Mg₄VO₅ (R3̄m, rhombohedral), temperature: 300, mass of: Mg, mass: 40.1 / Boltzmann equation in r2SCAN+U, with Mg's mass set to 40.1 / r2SCAN+U BTE mode-averaged phonon linewidth normalized by frequency at 300 K with mass substitution on one element: 1.05 % / fraction of κL due to wave-like tunneling at 300 K from the r2SCAN+U Boltzmann transport equation with one element's atomic mass altered: 2.34 % / 4ph share of the total scattering rate of heat-carrying phonons at 300 K (r2SCAN+U phonon BTE, mass substitution on one element): 8.0 % / phonon mean free path at 50% cumulative lattice thermal conductivity at 300 K (BTE, r2SCAN+U, one element's mass changed): 46.8 nm
Nb₂V₄O₉ (P3̄c1, trigonal), temperature: 300, grain: 50, mass of: Nb, mass: 181.0 / Boltzmann equation in r2SCAN+U, with Nb's mass set to 181 / r2SCAN+U BTE mode-averaged phonon linewidth normalized by frequency at 300 K with mass substitution on one element: 1.78 % / fraction of κL due to wave-like tunneling at 300 K from the r2SCAN+U Boltzmann transport equation with one element's atomic mass altered: 4.94 % / 4ph share of the total scattering rate of heat-carrying phonons at 300 K (r2SCAN+U phonon BTE, mass substitution on one element): 6.3 % / phonon mean free path at 50% cumulative lattice thermal conductivity at 300 K (BTE, r2SCAN+U, one element's mass changed): 91.1 nm